Simulation summary

Q: What does r²SCAN give for tetragonal IrMgRhTa (space group No. 119)?
A: The principal component of the electric field gradient at the magnesium site is 0.11 ×10²¹ V/m², the (Vxx − Vyy)/Vzz at the Mg site is 0.00, the unsigned quadrupole coupling constant (QCC) of Mg is 0.522 MHz, the frequency of the uppermost Mg NQR line is 0.157 MHz and the (Vxx − Vyy)/Vzz at the Ta site is 0.00.

Task: estimate the r²SCAN result for sodalite-type Al6Cd4O12Te.
Answer: principal component of the electric field gradient at the oxygen site -4.29 ×10²¹ V/m², (Vxx − Vyy)/Vzz at the O site 0.37, unsigned quadrupole coupling constant (QCC) of O 2.65 MHz, frequency of the uppermost O NQR line 0.776 MHz and principal component of the electric field gradient at the tellurium site 0.00 ×10²¹ V/m²